Formula, Symmetry, Theory, Remark, Highest optical phonon frequency at Γ [1/cm]
C11b Cr2Al, "I4/mmm, tetragonal", PET-OMat-S (machine-learned potential), without LO-TO splitting, 368